- MoFe2Sr3O9 (P21/c): r2SCAN+U E_form -2.52 eV per atom
- GaAlNb2Zr2 (I4mm): r²SCAN E_form -0.42 eV per atom